Q: What does PET-OMat-S (machine-learned potential) give for HfFe<sub>5</sub> in P2/m, monoclinic?
A: The unit-cell volume (Z = 1) is 76.89 Å³.

Q: What does DFT-LDA give for NiSi (nickel monosilicide) in P6<sub>3</sub>/mmc, hexagonal?
A: The unit-cell volume is 48.89 Å³ and the number of atoms in the cell is 4.

Q: What does AM05 give for Hf2GaO in P63/mmc?
A: The unit-cell volume is 118.7 Å³ and the number of atoms in the cell is 8.

Q: What does r²SCAN+rVV10 give for Na<sub>2</sub>ZnPo<sub>2</sub> in Ibam, orthorhombic?
A: The unit-cell volume is 604.0 Å³, the number of atoms in the cell is 20 and the volume per atom is 30.20 Å³.

Q: What does r²SCAN+D3 give for BaTi<sub>5</sub>O<sub>11</sub> (barium pentatitanate) in P2<sub>1</sub>/c, monoclinic?
A: The unit-cell volume (Z = 4) is 797.6 Å³.

Task: estimate the r²SCAN+rVV10 result for Fe<sub>4</sub>S<sub>3</sub> in Cmcm, orthorhombic.
Answer: unit-cell volume 2439 Å³ and number of formula units Z 20

Task: estimate the GGA-PBEsol result for CdO (cadmium oxide) in P4<sub>2</sub>/mnm, tetragonal.
Answer: unit-cell volume (Z = 4) 136.3 Å³

Q: What does GGA-PBEsol give for LiNbSe3 in R3c?
A: The unit-cell volume (hexagonal axes, 30 atoms) is 644.5 Å³.